Q: What does r2SCAN+U+rVV10 give for monoclinic Tl2Ti2O5 in C2/m?
A: The total magnetic moment per atom is 0.0 μ_B/atom.

Task: estimate the LDA result for CeOs4P12 in Im-3.
Answer: total magnetic moment per atom 0.0 μ_B/atom

Task: estimate the r2SCAN result for rhombohedral Mn3GaVSe8 in R3m ((0001) plane strained biaxially by -0.5%) (remark: doubtful).
Answer: total magnetic moment per atom 0.5 μ_B/atom

Task: estimate the r2SCAN result for orthorhombic Ni3PdN in Cmmm.
Answer: total magnetic moment per atom 0.2 μ_B/atom

Task: estimate the optB88-vdW result for orthorhombic CoPt2NiAl4 in Pmmm.
Answer: total magnetic moment per atom 0.1 μ_B/atom

Q: What does r2SCAN give for trigonal CoFe in P-3m1 (remark: not the ground state)?
A: The total magnetic moment per atom is 2.2 μ_B/atom.
Experiment gives CoFe (CsCl type (B2), Pm-3m) a saturation moment per atom of 2.35 μB (atomically ordered).

Task: estimate the r2SCAN result for cubic FeRuIrGe in F-43m.
Answer: total magnetic moment per atom 1.1 μ_B/atom

Q: What does SOGGA give for tetragonal CaIrFeGe2(100) surface in I-4m2 (slab thickness = 4.1 Å)?
A: The total magnetic moment per atom is 0.5 μ_B/atom.